Computed values

[DFT-r2SCAN] Al3 Nb1 O20 Ta2 Ti4 (Cm): magnetic moment per formula unit = 0.00 μB
[vdW-DF-cx] CdI2-type germanium disulfide: magnetic moment per formula unit = 0.00 μB
[DFT (LDA)] NbCo6Mo (P4/mmm) (remark: another spin order may be lower): magnetic moment per formula unit = 2.61 μB
[SCAN] FePd (iron palladium) (Pm-3m) (remark: not the ground state): magnetic moment per formula unit = 3.61 μB
[vdW-DF] Ru1 Ti2 (P-3m1) (remark: another spin order may be lower): magnetic moment per formula unit = 0.87 μB
[r2SCAN+rVV10] Mg1 P2 Sr2 (Cmc21): magnetic moment per formula unit = 0.00 μB
[HSE06+D3] Cu5Se3 (P42/mnm): magnetic moment per formula unit = 0.91 μB
[DFT-r2SCAN] Li7 Nb1 O6 (R3): magnetic moment per formula unit = 0.00 μB